DFT results

Compound  Symmetry  Functional  Remark  Energy to give off H2 [eV per molecule]
Y<sub>2</sub>LaH<sub>6</sub>  I4/mmm, tetragonal  r2SCAN  the crystal is unstable  2.11